[DFT-r2SCAN] Cu3Sb2 (Ibam): density of electronic states at ε_F = 0.40 per eV per atom
[DFT-r2SCAN] Nb4GaB2P (P-6m2): density of electronic states at ε_F = 0.20 per eV per atom